Computed values

Ta4Nb2C3 [No. 157], neutral interstitial Ta, 27-atom cell by r2SCAN+SOC → near-Fermi-level density of states (DOS, window half-width ≈ 0.4 eV) 0.318 states/eV per atom
K2NaInCl4 [P2/m] by r2SCAN+rVV10 → CBM effective mass 0.75 m_0
BS2 [No. 14], Cl on the S site, site 4e at 0.24 0.03 0.27 by r2SCAN+rVV10 with HSE06 band edges → ZPL (h⁺ capture at q = -1) 1.66 eV, Franck–Condon shift for hole capture at charge -1 0.14 eV, average phonon energy for hole capture in charge state -1 77 meV, classical nonradiative hole-trapping barrier (defect charge -1 before capture) 3.99 eV, PL peak position for radiative hole capture by the -1 charge state 1.51 eV, emission linewidth at 300 K for hole capture by the -1 charge state 0.26 eV
BaRhZn2 [R-3m] by GGA-PBEsol (remark: doubtful) → average v_F 3.850 10⁵ m/s
Ir3PtAl4 [No. 123] by r2SCAN meta-GGA → rigidity modulus 105 GPa, Young's modulus 275 GPa, Poisson's ratio σ 0.31, ρ_calc 13.3 g/cc, bulk modulus of elasticity 234 GPa, universal elastic anisotropy index 0.76
Ag2MgGeTe4 [I-42m] by r2SCAN+rVV10 and r2SCAN → elastic stiffness constant C11 56.2 GPa, elastic stiffness constant C12 40.7 GPa, elastic stiffness constant C13 39.4 GPa, elastic stiffness constant C33 55.2 GPa, elastic stiffness constant C44 17.7 GPa, elastic stiffness constant C66 18.6 GPa
MgSn3S2Se2 [No. 160] by MACE-MPA-0 (machine-learned potential) → wavenumber of the lowest-lying optical phonon at the Brillouin zone centre (negative if imaginary) 38.87 cm⁻¹
MgInNpBr6 [No. 163] by r2SCAN+U → saturation magnetization 0.14 T
RuCoPbO6 [No. 149], -1.5% uniaxial strain along [0001] by PBEsol+DMFT → theoretical band-gap energy 0.00 eV
YTiF6 [Immm] by r2SCAN+U → volume per atom 17.9 Å³/atom
Fr3Cu2Br7 [I4/mmm] by r2SCAN+rVV10 → volume per atom 32.1 Å³/atom
LaPt3Al2 [P6/mmm] by r2SCAN meta-GGA → K_0 159 GPa
MgNi2RhC [No. 123] by r2SCAN meta-GGA → CIELAB lightness 76, a* 0.00, b* value 4, C*_ab 4
chalcopyrite ZnGeN2, n-type conduction by HSE06 with spin–orbit coupling → thermoelectric power (TEP) at 600 K with doping of 1e+18 per cubic centimetre -386 uV/K, thermoelectric power (TEP) at 600 K with doping of 1e+19 per cubic centimetre -197 uV/K, thermoelectric power (TEP) at 600 K with doping of 1e+20 per cubic centimetre -63 uV/K
La2Ni3Ga [No. 194] by r2SCAN meta-GGA → absorptive part of the interband relative permittivity at 3 eV 13, absorptive part of the interband relative permittivity at 5 eV 4.7
Sc4N2Se3 [No. 12] by r2SCAN shifted to the HSE06 gap → refractive index n (λ → ∞) 2.67, electronic contribution to the dielectric constant 7.11, index of refraction at 589 nm 2.90, birefringence Δn at long wavelengths 0.087, Δn at 589 nm 0.163, energy at which direct absorption first reaches 1 per micrometre 2.58 eV